formula	space group	method	result
Cd3HgSe2Te2	Amm2	DFT (PBEsol)	unit cell volume (16 atoms) 500.9 Å³
Al2SeS	P-6m2	vdW-DF	unit cell volume 205.2 Å³; number of formula units Z 2